## NaAgF4 (I4/mcm, No. 140), at 300 kelvin
r²SCAN results
lattice thermal conductivity (a): 1.8 W/(m K)
lattice thermal conductivity (b): 1.8 W/(m K)
lattice thermal conductivity (c): 1.7 W/(m K)

## Y2NiRuO6 (P21/c), at 300 K
r2SCAN+U results
lattice thermal conductivity: 6.5 W/(m K)
isotopically pure lattice thermal conductivity: 6.5 W/(m K)
lattice thermal conductivity in 100 nm grains: 4.3 W/(m K)
lattice thermal diffusivity: 2.3 mm²/s
isochoric heat capacity: 2.89 MJ/(m³ K)
heat capacity weighted anharmonic linewidth percent of frequency: 1.9

## BaGaPO (P3m1, No. 156), at 600 kelvin
r²SCAN results
lattice thermal conductivity (a): 2.7 W/(m K)
lattice thermal conductivity (b): 2.7 W/(m K)
lattice thermal conductivity (c): 1.9 W/(m K)

## LiBaSb (P6_3/mmc, No. 194), at 600 kelvin
r2SCAN+rVV10 results
lattice thermal conductivity: 1.6 W/(m K)
isotopically pure lattice thermal conductivity: 1.6 W/(m K)
lattice thermal conductivity in 100 nm grains: 1.3 W/(m K)
lattice thermal diffusivity: 1.2 mm²/s
isochoric heat capacity: 1.29 MJ/(m³ K)
heat capacity weighted anharmonic linewidth percent of frequency: 2.5

## BaLa2S4 (I-42d, No. 122), at 300 kelvin
r2SCAN+rVV10 results
lattice thermal conductivity (a): 1.9 W/(m K)
lattice thermal conductivity (b): 1.9 W/(m K)
lattice thermal conductivity (c): 2.0 W/(m K)

## Ba2Mn2O5 (Pbam, No. 55), at 600 kelvin
r2SCAN+U results
lattice thermal conductivity: 3.2 W/(m K)
isotopically pure lattice thermal conductivity: 3.2 W/(m K)
lattice thermal conductivity in 100 nm grains: 2.5 W/(m K)
lattice thermal diffusivity: 1.1 mm²/s
isochoric heat capacity: 2.79 MJ/(m³ K)
heat capacity weighted anharmonic linewidth percent of frequency: 4.1

## CaYAgTe2Se (Cmcm), at 300 K
r2SCAN+rVV10 results
lattice thermal conductivity: 1.1 W/(m K)
isotopically pure lattice thermal conductivity: 1.1 W/(m K)
lattice thermal conductivity in 100 nm grains: 0.86 W/(m K)
lattice thermal diffusivity: 0.74 mm²/s
isochoric heat capacity: 1.48 MJ/(m³ K)
heat capacity weighted anharmonic linewidth percent of frequency: 3.5

## CaAlF5 (P2_1/c, No. 14), at 300 kelvin
r²SCAN results
lattice thermal conductivity: 2.7 W/(m K)
isotopically pure lattice thermal conductivity: 2.7 W/(m K)
lattice thermal conductivity in 100 nm grains: 2.3 W/(m K)
lattice thermal diffusivity: 1.0 mm²/s
isochoric heat capacity: 2.57 MJ/(m³ K)
heat capacity weighted anharmonic linewidth percent of frequency: 3.8

## Ba3In2As4 (C2/m), at 300 K
r2SCAN+rVV10 results
lattice thermal conductivity: 1.5 W/(m K)
isotopically pure lattice thermal conductivity: 1.5 W/(m K)
lattice thermal conductivity in 100 nm grains: 1.2 W/(m K)
lattice thermal diffusivity: 1.2 mm²/s
isochoric heat capacity: 1.29 MJ/(m³ K)
heat capacity weighted anharmonic linewidth percent of frequency: 1.8

## ScCrN2 (R-3m, No. 166), at 600 kelvin
r²SCAN results
lattice thermal conductivity: 19 W/(m K)
isotopically pure lattice thermal conductivity: 19 W/(m K)
lattice thermal conductivity in 100 nm grains: 13 W/(m K)
lattice thermal diffusivity: 5.0 mm²/s
isochoric heat capacity: 3.80 MJ/(m³ K)
heat capacity weighted anharmonic linewidth percent of frequency: 1.6

## Ac2BiIrO8 (P-1, No. 2), at 300 kelvin
r²SCAN results
lattice thermal conductivity: 6.3 W/(m K)
isotopically pure lattice thermal conductivity: 6.3 W/(m K)
lattice thermal conductivity in 100 nm grains: 3.9 W/(m K)
lattice thermal diffusivity: 3.1 mm²/s
isochoric heat capacity: 2.04 MJ/(m³ K)
heat capacity weighted anharmonic linewidth percent of frequency: 1.5

## CaBiGaB2O7 (Cmm2), at 600 K
r²SCAN results
lattice thermal conductivity: 1.5 W/(m K)
isotopically pure lattice thermal conductivity: 1.5 W/(m K)
lattice thermal conductivity in 100 nm grains: 1.4 W/(m K)
lattice thermal diffusivity: 0.44 mm²/s
isochoric heat capacity: 3.31 MJ/(m³ K)
heat capacity weighted anharmonic linewidth percent of frequency: 6.9

## La2MoO6 (I4_1/acd, No. 142), at 300 kelvin
r²SCAN results
lattice thermal conductivity: 3.1 W/(m K)
isotopically pure lattice thermal conductivity: 3.1 W/(m K)
lattice thermal conductivity in 100 nm grains: 2.6 W/(m K)
lattice thermal diffusivity: 1.4 mm²/s
isochoric heat capacity: 2.18 MJ/(m³ K)
heat capacity weighted anharmonic linewidth percent of frequency: 3.1

## Ga2Te3 (I4_1md, No. 109), at 300 kelvin
r2SCAN+rVV10 results
lattice thermal conductivity (a): 1.4 W/(m K)
lattice thermal conductivity (b): 1.4 W/(m K)
lattice thermal conductivity (c): 1.1 W/(m K)
experimental value: Ga2Te3 (defect zinc-blende, F-43m): thermal conductivity = 0.5 W/(m K) (polycrystal, approximate, sintered pellet with in-plane vacancies, nearly temperature independent); Ga2Te3 (sphalerite, F-43m): thermal conductivity = 1.4 W/(m K) (approximate)

## Gd2Mo3O12 (Pba2), at 300 K
r²SCAN results
lattice thermal conductivity: 0.83 W/(m K)
isotopically pure lattice thermal conductivity: 0.84 W/(m K)
lattice thermal conductivity in 100 nm grains: 0.76 W/(m K)
lattice thermal diffusivity: 0.45 mm²/s
isochoric heat capacity: 1.83 MJ/(m³ K)
heat capacity weighted anharmonic linewidth percent of frequency: 6.9

## Rb2CrF5 (Pnma, No. 62), at 300 kelvin
r2SCAN+U results
lattice thermal conductivity (a): 0.77 W/(m K)
lattice thermal conductivity (b): 1.4 W/(m K)
lattice thermal conductivity (c): 0.63 W/(m K)